Calculated properties

At the DFT-r2SCAN level, Cd₄Mg₂S₃Se₃ in Cm shows a frequency of the lowest Γ-point optical mode (negative values denote imaginary frequencies) of 52.60 cm⁻¹.

At the DFT-HSE06 level, NaCm(SO₄)₂ in P-1 shows a computed Eg of 7.0 eV.

According to DFT-HSE06, the (112) surface of NaAgF4 in I4/mcm (ending in F over 2 F, from the bulk band edges) has a CBM depth below vacuum of 6.9 eV.

At the r²SCAN+SOC level, holes in ordered In₀.₅Ga₀.₅F₂ in C2/c shows a peak relaxation-time-normalized power factor at 300 K of 8.4 ×10¹⁰ W/(m K² s), a peak relaxation-time-normalized power factor at 600 K of 17 ×10¹⁰ W/(m K² s) and a peak relaxation-time-normalized power factor at 900 K of 25 ×10¹⁰ W/(m K² s).

At the PBEsol+DMFT at 600 K with a fixed double counting, paramagnetic level, FeNb₂ in Cmcm (double counting: fixed, bands: pbesol, kelvin: 600) shows a DMFT-calculated electronic gap of the paramagnet of 0.0 eV, a DMFT mass renormalization of 1.82, a Sommerfeld coefficient γ per formula unit from DMFT of 16.7 mJ/(mol K²), a largest long-lived local moment along one axis in paramagnetic DMFT of 0.86 μ_B and a max. local √⟨m_z²⟩ (DMFT) of 1.95 μ_B.

At the r²SCAN+rVV10 shifted to the HSE06 gap level, C₁₂H₁₆AgBF₄N₄O₂ in P-4 shows a long-wavelength refractive index of 1.56, a high-frequency dielectric constant of 2.45, a refractive index n (λ = 589 nm) of 1.58, a double refraction at long wavelengths of 0.077, a birefringence value (Δn) at λ = 589 nm of 0.082 and a νd of 56.

According to vdW-DF-cx, Hf3NbAl2 in P-3m1 (remark: doubtful: it includes the strain energy of another functional's geometry) has a formation enthalpy of -0.3 eV/atom.

At the DFT-r2SCAN level, Fe₂ScC₂ in Fddd shows a mass density of 5.83 g/cc.

At the DFT-r2SCAN level, Zn₅Ni₂Y₄ in P2/m shows an average QTAIM charge of Y of 1.54 e, an average QTAIM charge of Ni of -1.23 e and an average QTAIM charge of Zn of -0.74 e.

At the HSE06+BSE level, Ag₂KCsO₄ in C2 (-2% biaxial strain in the (001) plane) shows a binding energy Eb of the lowest-energy direct exciton of 2.020 eV and an energy of the lowest optically active exciton of 1.723 eV.

According to DFT-r2SCAN, a Hf₃Si(101) slab in I4/mmm (terminated by half a layer of Si, with Hf beneath) has a work function Φ of 3.9 eV.

At the PBEsol0 level, a neutral gallium-site vacancy (V_{Ga}) (site 4 of 4) in Al₄Ga₄N₇P in Pm (32-atom cell) (remark: doubtful: the moment doesn't fit the electron count, so bands are partly filled on this k-mesh) shows a computed maximum gap around the Fermi energy of 0.785 eV, a computed HOMO-LUMO gap of 0.000 eV, a total spin moment per cell of 2 μ_B and a highest spin moment of any atom of 0.555 μ_B.

According to RPA+ on r²SCAN's orbitals, Nᵢ diffusion in CdTe (q=+1, unpaired electrons: 2) (remark: this method missed its lab check) has a ΔEm for three-dimensional migration of 0.97 eV.

At the DFT-r2SCAN level, ZnTa₅ in Cmmm shows an unscreened Drude plasma frequency ħω_p of 4.65 eV, an unscreened plasma energy (minimum over polarisation directions) of 3.66 eV, a lowest plasmon energy ħω_pl of 20.72 eV, a localised surface plasmon Q factor (−ε1/ε2) for 633 nm light of 0.10, a fraction of incident sunlight absorbed by an opaque specimen of 38 % and a visible light transmission (VLT) through a 10 nm film of 19 %.

According to r²SCAN+rVV10, a film of monoclinic TaSe₃ (001) on hexagonal TiSe (10-10) has a work of separation (WoS) of 0.70 J/m2, a shortest nearest-neighbour distance across the interface of 2.69 Å and a contact potential difference V_CPD of 1.61 eV.

At the DFT-r2SCAN level, TiHfGe in P-62m shows a density of states at the Fermi energy including spin-orbit interaction of 0.45 per eV per atom.

At the r²SCAN with HSE06 band edges level, a nitrogen atom occupying a selenium lattice site (N_{Se}) in wurtz-stannite CdCu₂SiSe₄ (site 2a at 0 0.29 0.16, in the growth that favours it most) (remark: further charges may be stable) shows an energy of formation for net charge 0 with the electron chemical potential at the VBM of 2.98 eV and an energy of formation for net charge -1 with the electron chemical potential at the VBM of 3.37 eV.

At the DFT-HSE06 level, B19 AuTi in Pmma (+1.5% biaxial strain in the (001) plane, other dimensions held) shows a frequency of the lowest Γ-point optical mode (negative values denote imaginary frequencies) of 70.76 cm⁻¹.

At the DFT-r2SCAN level, Sn₃AuNa₂ in P6₃/mmc shows a g(EF) of 0.14 per eV per atom.

According to PBE0, the carbon–strontium complex (C_{O}–Sr_{Zr}) in monoclinic ZrO₂ (remark: C_O–Sr_Zr(+4) is lower with its parts further apart; the host may rearrange around C_O–Sr_Zr(+4); C_O–Sr_Zr(+4) may not be converged) has a (4+/2+) level relative to the valence band maximum of 3.08 eV.

According to DFT-r2SCAN, interstitial H at the TiN(001)/Si(001) interface (1.35×10¹⁴ per cm²) (remark: an idealized interface; this method failed its lab check) has a ΦBn of 0.52 eV and a ΦBp of 0.26 eV.

At the r²SCAN+rVV10 level, a film of cubic SrZrO₃ (100) on orthorhombic PdP₂O₆ (010) shows a shortest nearest-neighbour distance across the interface of 2.24 Å.

According to r²SCAN+rVV10, Fd-3m Ca2Ta2O7(100) on C2/c BiVO4(010) has a work of separation (WoS) of 1.36 J/m2, a shortest nearest-neighbour distance across the interface of 2.04 Å and an interface dipole Δ of -0.230 eV.

At the DFT-HSE06 level, a (100) film of BaSrAu4 (about 7 Å thick ({11-20} on the underlying hexagonal axes), with Cu for the outermost Au) shows a computed Eg of 0.0 eV.